Calculated properties

Calculations on BaYBO4 in P21/m with r2SCAN shifted to the HSE06 gap yield a refractive index at long wavelengths of 1.87, an electronic permittivity of 3.48, a refractive index at 589 nm of 1.89, a birefringence at long wavelengths of 0.029, a birefringence at 589 nm of 0.029 and a Abbe number of 54. With r2SCAN shifted to the HSE06 gap, we obtain for ZnSn3(P2O7)2 in P21/c a refractive index at long wavelengths of 1.97, an electronic permittivity of 3.89, a refractive index at 589 nm of 2.11, a birefringence at long wavelengths of 0.260, a birefringence at 589 nm of 0.437 and a Abbe number of 6.4. With r2SCAN+rVV10 shifted to the HSE06 gap, we obtain for Rb2SiSe4 in C2/m a refractive index at long wavelengths of 2.15, an electronic permittivity of 4.62, a refractive index at 589 nm of 2.29, a birefringence at long wavelengths of 0.364, a birefringence at 589 nm of 0.483 and an onset of direct absorption at 1 per μm of 3.12 eV. Calculations on Br6 Ca1 Na1 Np1 in P3̄1c, no. 163 with r2SCAN+rVV10 shifted to the HSE06 gap yield a refractive index at long wavelengths of 1.76, an electronic permittivity of 3.10, a refractive index at 589 nm of 1.79, a birefringence at long wavelengths of 0.041, a birefringence at 589 nm of 0.047 and a Abbe number of 35. With r2SCAN shifted to the HSE06 gap, we obtain for Cl2 F1 N3 Sr6 in P3̄m1, no. 164 a refractive index at long wavelengths of 2.05, an electronic permittivity of 4.21, a refractive index at 589 nm of 2.17, a birefringence at long wavelengths of 0.013, a birefringence at 589 nm of 0.008 and a Abbe number of 10. Calculations on Mg30FeVO32 in P4/mmm with r2SCAN+U shifted to the HSE06 gap yield a refractive index at long wavelengths of 1.72, an electronic permittivity of 2.96, a refractive index at 589 nm of 1.74, a birefringence at long wavelengths of 0.000, a birefringence at 589 nm of 0.001 and a Abbe number of 60. With r2SCAN+rVV10 shifted to the HSE06 gap, we obtain for Al1 Ge1 P1 Sr2 in P2₁/m, no. 11 a refractive index at long wavelengths of 3.40, an electronic permittivity of 11.5, a refractive index at 589 nm of 3.48, a birefringence at long wavelengths of 0.647, a birefringence at 589 nm of 0.621 and an onset of direct absorption at 1 per μm of 1.27 eV. Calculations on Ba1 Cs1 Sb1 in P4/nmm, no. 129 with r2SCAN+rVV10 shifted to the HSE06 gap yield a refractive index at long wavelengths of 2.53, an electronic permittivity of 6.41, a refractive index at 589 nm of 3.25, a birefringence at long wavelengths of 0.026, a birefringence at 589 nm of 0.093 and an onset of direct absorption at 1 per μm of 1.93 eV. With r2SCAN+rVV10 shifted to the HSE06 gap, we obtain for In1 S6 Sr2 U1 in R3, no. 146 a refractive index at long wavelengths of 2.42, an electronic permittivity of 5.85, a refractive index at 589 nm of 2.58, a birefringence at long wavelengths of 0.022, a birefringence at 589 nm of 0.021 and an onset of direct absorption at 1 per μm of 2.95 eV. Calculations on EuGa2I6 in R3 with r2SCAN+rVV10 shifted to the HSE06 gap yield a refractive index at long wavelengths of 1.98, an electronic permittivity of 3.94, a refractive index at 589 nm of 2.05, a birefringence at long wavelengths of 0.064, a birefringence at 589 nm of 0.070 and a Abbe number of 19. Calculations on Cl6 In3 K1 Tl2 in C2/m, no. 12 with r2SCAN+rVV10 shifted to the HSE06 gap yield a refractive index at long wavelengths of 2.10, an electronic permittivity of 4.40, a refractive index at 589 nm of 2.23, a birefringence at long wavelengths of 0.008, a birefringence at 589 nm of 0.014 and a Abbe number of 9.7. With r2SCAN+rVV10 shifted to the HSE06 gap, we obtain for Ag2 Cl6 Na1 Pu1 in R3̄, no. 148 a refractive index at long wavelengths of 1.76, an electronic permittivity of 3.09, a refractive index at 589 nm of 1.78, a birefringence at long wavelengths of 0.029, a birefringence at 589 nm of 0.033 and a Abbe number of 43. Calculations on Cl6 Cr1 K1 Sr1 in P3̄1c, no. 163 with r2SCAN+U+rVV10 shifted to the HSE06 gap yield a refractive index at long wavelengths of 1.70, an electronic permittivity of 2.88, a refractive index at 589 nm of 1.73, a birefringence at long wavelengths of 0.019, a birefringence at 589 nm of 0.020 and a Abbe number of 30. With r2SCAN+U+rVV10 shifted to the HSE06 gap, we obtain for CsCo2AsBr8 in R-3 a refractive index at long wavelengths of 2.12, an electronic permittivity of 4.49, a refractive index at 589 nm of 2.24, a birefringence at long wavelengths of 0.014, a birefringence at 589 nm of 0.024 and a Abbe number of 11. With r2SCAN+rVV10 shifted to the HSE06 gap, we obtain for Y6OsI10 in P-1 a refractive index at long wavelengths of 2.61, an electronic permittivity of 6.83, a refractive index at 589 nm of 2.76, a birefringence at long wavelengths of 0.277, a birefringence at 589 nm of 0.375 and an onset of direct absorption at 1 per μm of 0.75 eV. Calculations on MgIn2GeO6 in R3 with r2SCAN shifted to the HSE06 gap yield a refractive index at long wavelengths of 1.92, an electronic permittivity of 3.70, a refractive index at 589 nm of 1.96, a birefringence at long wavelengths of 0.048, a birefringence at 589 nm of 0.051 and a Abbe number of 35. With r2SCAN+rVV10 shifted to the HSE06 gap, we obtain for Br2 Er1 Se2 Tb1 in Pmm2, no. 25 a refractive index at long wavelengths of 2.23, an electronic permittivity of 4.96, a refractive index at 589 nm of 2.34, a birefringence at long wavelengths of 0.188, a birefringence at 589 nm of 0.257 and a Abbe number of 14. With r2SCAN shifted to the HSE06 gap, we obtain for Rb2HPO3 in Pnma a refractive index at long wavelengths of 1.55, an electronic permittivity of 2.40, a refractive index at 589 nm of 1.56, a birefringence at long wavelengths of 0.008, a birefringence at 589 nm of 0.010 and a Abbe number of 63. With r2SCAN shifted to the HSE06 gap, we obtain for Hf1 Mo1 O6 Sn1 in P4₂nm, no. 102 a refractive index at long wavelengths of 2.23, an electronic permittivity of 4.96, a birefringence at long wavelengths of 0.162, a birefringence at 589 nm of 0.746 and an onset of direct absorption at 1 per μm of 1.90 eV. Calculations on Ce3 K3 Pa1 Se8 in R3̄m, no. 166 with r2SCAN+rVV10 shifted to the HSE06 gap yield a refractive index at long wavelengths of 2.18, an electronic permittivity of 4.74, a refractive index at 589 nm of 2.27, a birefringence at long wavelengths of 0.178, a birefringence at 589 nm of 0.234 and an onset of direct absorption at 1 per μm of 1.97 eV. With r2SCAN shifted to the HSE06 gap, we obtain for Mg1 O6 Te2 Zn1 in C2/c, no. 15 a refractive index at long wavelengths of 1.98, an electronic permittivity of 3.92, a refractive index at 589 nm of 2.04, a birefringence at long wavelengths of 0.125, a birefringence at 589 nm of 0.147 and a Abbe number of 23. Calculations on Hg1 Mg3 Se4 in P4̄3m, no. 215 with r2SCAN+rVV10 shifted to the HSE06 gap yield a refractive index at long wavelengths of 2.30, an electronic permittivity of 5.29, a refractive index at 589 nm of 2.51, an onset of direct absorption at 1 per μm of 2.35 eV, a computed onset above band gap of 0.02 eV and an onset of direct absorption at 10 per μm of 3.04 eV. Calculations on Li3 S2 Se2 V1 in Cmm2, no. 35 with r2SCAN+rVV10 shifted to the HSE06 gap yield a refractive index at long wavelengths of 2.09, an electronic permittivity of 4.35, a refractive index at 589 nm of 2.26, a birefringence at long wavelengths of 0.092, a birefringence at 589 nm of 0.152 and a Abbe number of 6.9. Calculations on CsMnO2 in C2/c with r2SCAN+U shifted to the HSE06 gap yield a refractive index at long wavelengths of 1.75, an electronic permittivity of 3.07, a refractive index at 589 nm of 1.80, a birefringence at long wavelengths of 0.253, a birefringence at 589 nm of 0.291 and a Abbe number of 23. Calculations on Ba2 Cu1 P3 Zn2 in P6₃/mmc, no. 194 with r2SCAN shifted to the HSE06 gap yield a refractive index at long wavelengths of 3.16, an electronic permittivity of 9.97, a refractive index at 589 nm of 3.97, a birefringence at long wavelengths of 0.130, a birefringence at 589 nm of 0.203 and an onset of direct absorption at 1 per μm of 1.83 eV. Calculations on Br3 Cl1 Li4 in Pmn2₁, no. 31 with r2SCAN shifted to the HSE06 gap yield a refractive index at long wavelengths of 1.64, an electronic permittivity of 2.70, a refractive index at 589 nm of 1.67, a birefringence at long wavelengths of 0.006, a birefringence at 589 nm of 0.006 and a Abbe number of 42. Calculations on Hf1 Li2 Rb2 Se4 in C2/m, no. 12 with r2SCAN+rVV10 shifted to the HSE06 gap yield a refractive index at long wavelengths of 2.34, an electronic permittivity of 5.48, a refractive index at 589 nm of 2.63, a birefringence at long wavelengths of 0.179, a birefringence at 589 nm of 0.469 and an onset of direct absorption at 1 per μm of 1.93 eV. With r2SCAN+U shifted to the HSE06 gap, we obtain for F16 Mn7 in R3̄, no. 148 a refractive index at long wavelengths of 1.87, an electronic permittivity of 3.50, a refractive index at 589 nm of 1.95, a birefringence at long wavelengths of 0.376, a birefringence at 589 nm of 0.880 and an onset of direct absorption at 1 per μm of 1.89 eV. Calculations on Ca3 N6 Sr1 U2 in C2/m, no. 12 with r2SCAN shifted to the HSE06 gap yield a refractive index at long wavelengths of 2.44, an electronic permittivity of 5.94, a refractive index at 589 nm of 2.60, a birefringence at long wavelengths of 0.218, a birefringence at 589 nm of 0.265 and an onset of direct absorption at 1 per μm of 2.35 eV. With r2SCAN+rVV10 shifted to the HSE06 gap, we obtain for Cl1 Ga1 Hg1 Te1 in P3m1, no. 156 a refractive index at long wavelengths of 2.51, an electronic permittivity of 6.31, a refractive index at 589 nm of 2.84, a birefringence at long wavelengths of 0.141, a birefringence at 589 nm of 0.189 and an onset of direct absorption at 1 per μm of 2.45 eV. Calculations on K3 Na1 O9 Pu2 in P3̄m1, no. 164 with r2SCAN shifted to the HSE06 gap yield a refractive index at long wavelengths of 2.17, an electronic permittivity of 4.71, a refractive index at 589 nm of 2.34, a birefringence at long wavelengths of 0.016, a birefringence at 589 nm of 0.027 and a Abbe number of 7.5. With r2SCAN shifted to the HSE06 gap, we obtain for Cu2 Mn1 S4 Ti1 in I4̄2m, no. 121 a refractive index at long wavelengths of 2.94, an electronic permittivity of 8.64, a refractive index at 589 nm of 3.76, a birefringence at long wavelengths of 0.143, a birefringence at 589 nm of 0.373 and an onset of direct absorption at 1 per μm of 2.02 eV.